Calculated properties

6H-BaTcO₃ by DFT-r2SCAN → modulus of elasticity in shear 74 GPa, Young modulus 189 GPa
Hf₂O₂SeS [P2₁, monoclinic] by DFT-r2SCAN → modulus of elasticity in shear 62 GPa, Young modulus 163 GPa
KBa7Bi2SbTe3 [P1] by r2SCAN+rVV10 → modulus of elasticity in shear 18 GPa, Young modulus 44 GPa
HfGeCl₆ [R3, rhombohedral] by DFT-r2SCAN → modulus of elasticity in shear 5 GPa, Young modulus 12 GPa